compound; symmetry; theory; permittivity at 633 nm (ε1); permittivity at 633 nm (ε2)
Sc6SiP2S3; #12; r2SCAN; 4.9; 9.8
Ta4Rh3; #191; r2SCAN; -0.76; 36